First-principles data

| Compound | Symmetry | Functional | Result |
|---|---|---|---|
| Sr2PdO4 | I4/mmm, no. 139 | r2SCAN | worst-axis resistivity scaling figure of merit ρ_0 × λ 678 ×10⁻¹⁶ Ω m² |
| DyZnGa | P63/mmc, no. 194 | r2SCAN | worst-axis resistivity scaling figure of merit ρ_0 × λ 36.8 ×10⁻¹⁶ Ω m² |
| LaFeSn | P4/nmm, no. 129 | r2SCAN | worst-axis resistivity scaling figure of merit ρ_0 × λ 41.5 ×10⁻¹⁶ Ω m² |
| RhCuZn2 | I4/mmm | r2SCAN | worst-axis resistivity scaling figure of merit ρ_0 × λ 14.3 ×10⁻¹⁶ Ω m² |
| CaIn6Bi | Cmmm, no. 65 | r2SCAN | worst-axis resistivity scaling figure of merit ρ_0 × λ 14.1 ×10⁻¹⁶ Ω m² |
| Ru2HfIn | P4/mmm, no. 123 | r2SCAN | worst-axis resistivity scaling figure of merit ρ_0 × λ 14.4 ×10⁻¹⁶ Ω m² |
| NdOsSi3 | I4mm, no. 107 | r2SCAN | worst-axis resistivity scaling figure of merit ρ_0 × λ 21.8 ×10⁻¹⁶ Ω m² |
| Mn2PtGe | P4/mmm, no. 123 | r2SCAN | worst-axis resistivity scaling figure of merit ρ_0 × λ 18.7 ×10⁻¹⁶ Ω m² |
| Pd2PtAu | R-3m, no. 166 | r2SCAN | worst-axis resistivity scaling figure of merit ρ_0 × λ 11.1 ×10⁻¹⁶ Ω m²; degree of spin polarization of the current 9 % |
| Ti2Ni3Al | P4/mmm, no. 123 | r2SCAN | worst-axis resistivity scaling figure of merit ρ_0 × λ 17.4 ×10⁻¹⁶ Ω m² |
| Pt3Ge2 | Cmcm, no. 63 | r2SCAN | worst-axis resistivity scaling figure of merit ρ_0 × λ 17.1 ×10⁻¹⁶ Ω m² |
| Mg2MoRh5B2 | P4/mbm, no. 127 | r2SCAN | worst-axis resistivity scaling figure of merit ρ_0 × λ 30.8 ×10⁻¹⁶ Ω m² |
| NbW3Be8 | P3m1, no. 156 | r2SCAN | worst-axis resistivity scaling figure of merit ρ_0 × λ 29.4 ×10⁻¹⁶ Ω m² |
| Zr7S12 | P-1, no. 2 | r2SCAN | worst-axis resistivity scaling figure of merit ρ_0 × λ 257 ×10⁻¹⁶ Ω m² |
| HfIr4Zn2Ga | P4/mmm, no. 123 | r2SCAN | worst-axis resistivity scaling figure of merit ρ_0 × λ 19.7 ×10⁻¹⁶ Ω m² |
| MgTi2Mo | P4/mmm | r2SCAN | worst-axis resistivity scaling figure of merit ρ_0 × λ 17.4 ×10⁻¹⁶ Ω m² |